According to DFT (PBEsol), RuPt (P-6m2) has a unit cell volume (Z = 1) of 28.43 Å³ and a volume per atom of 14.21 Å³.
At the PET-OMat-S (machine-learned potential) level, NiHg<sub>4</sub> (Im-3m) shows a unit-cell volume of 237.4 Å³, a number of formula units Z of 2 and a volume per atom of 23.74 Å³.
At the PET-MAD-S 1.6 (machine-learned potential) level, Sn<sub>2</sub>Se (P6<sub>3</sub>/mmc) shows a cell volume V (Z = 2) of 160.1 Å³ and a volume per atom of 26.68 Å³.
According to r2SCAN+rVV10, TlCuCdTe<sub>2</sub> (I-4m2) has a volume of the conventional unit cell of 278.7 Å³, a number of atoms in the cell of 10 and a volume per atom of 27.87 Å³.
According to DFT-LDA, rubidium fluoride (RbF) (Cmcm) has a unit cell volume (8 atoms) of 150.3 Å³ and a volume per atom of 18.78 Å³.
According to r2SCAN+rVV10, CuHg<sub>2</sub>InSe<sub>4</sub> (Cm) has a cell volume V of 423.0 Å³ and a number of atoms in the cell of 16.
According to DFT (PBE), Ni<sub>2</sub>CuSn (P3m1) has a conventional cell volume of 161.9 Å³ and a number of formula units Z of 3.
At the DFT (PBE) level, Si3CSn2 (Imm2) shows a unit cell volume of 254.3 Å³ and a number of formula units Z of 2.
According to r2SCAN meta-GGA, ZrMoN (P4/nmm) has a volume of the unit cell of 80.76 Å³ and a number of atoms in the cell of 6.
According to HSE06 hybrid DFT, Ti<sub>3</sub>Mo (Immm) has a volume of the conventional unit cell (Z = 2) of 132.6 Å³.
According to DFT (PBE), sodium heptafluoroniobate(V) (Na<sub>2</sub>NbF<sub>7</sub>) (C2) has a volume of the unit cell of 361.2 Å³ and a number of atoms in the cell of 20.
According to DFT (PBE), YScH<sub>4</sub> (P4/mmm) has a unit-cell volume of 62.40 Å³ and a number of formula units Z of 1.
At the r2SCAN meta-GGA level, LiPdPt<sub>6</sub> (Fm-3m) shows a unit-cell volume of 472.0 Å³ and a number of formula units Z of 4.
At the DFT-LDA level, HfVSiGe (Pmm2) shows a cell volume (Z = 1) of 61.59 Å³.
At the DFT (PBEsol) level, Zn5Se3Te2 (R3m) shows a conventional cell volume (hexagonal axes, 30 atoms) of 736.4 Å³ and a volume per atom of 24.55 Å³.
At the r2SCAN meta-GGA level, SnSSe (I41md) shows a conventional cell volume of 610.4 Å³, a number of formula units Z of 8 and a volume per atom of 25.43 Å³.